Calculated properties

* 15R-silicon carbide in R3m, No. 160, pressurized to 5 GPa: LDA calculated Eg 1.91 eV; vs observed: SiC (15R, R3m) at ambient pressure: band gap 2.99 eV (indirect)
* Ba2CaTe3 in P-3m1, interstitial Te: r2SCAN+rVV10 with HSE06 band edges zero-phonon line for electron capture in charge state +1 1.97 eV, lattice relaxation energy for electron capture by the +1 charge state 0.28 eV, average phonon energy for electron capture in charge state +1 17 meV, lower limit on the Huang–Rhys factor for electron capture by a center of charge +1 17.1, classical ΔEb for nonradiative electron capture at charge +1 2.53 eV, vertical emission energy for radiative electron capture by the +1 state 1.69 eV
* YScRuRh in F4̄3m, No. 216: r2SCAN Drude plasma energy ħΩ_p 5.90 eV, rms electron group velocity at EF 7.32 ×10⁵ m/s, bulk resistivity × electron mean free path 10.6 ×10⁻¹⁶ Ω m²
* SrLaAsTe in R3m, No. 160: HSE06 with spin–orbit coupling intrinsic Saa(600 K) -231 μV K⁻¹, intrinsic Saa(900 K) -213 μV K⁻¹, Sc (undoped, 600 K) -249 μV K⁻¹, Sc (undoped, 900 K) -204 μV K⁻¹
* CsNa₂BiBr₆ in R3, No. 146, (0001) in-plane biaxial strain of +1.2%: PET-OMat-S (machine-learned potential) total energy per atom referenced to zero strain 0.713 meV atom⁻¹, ⟨σ∥⟩ (tension positive) 0.251 GPa
* Sc4RhCu2Zn in R-3m: r2SCAN (remark: metallic, and in good metals electrons carry most of the heat) B/G 2.28, P-wave velocity VP 5.33 km s⁻¹, shear sound velocity 2.81 km s⁻¹, vm 3.14 km s⁻¹, Debye characteristic temperature 362 K, κ_min 0.91 W m⁻¹ K⁻¹
* PZT 50/50 in R3m, No. 160, Sb dopant on a Ti site, in the growth limit that most favours this defect: r2SCAN with HSE06 band edges formation energy in the +1 charge state with the Fermi level at the valence band maximum -2.30 eV
* Y₄Mg₃Pd in P4/mmm, No. 123: r2SCAN magnetic moment per atom 0.00 μB/atom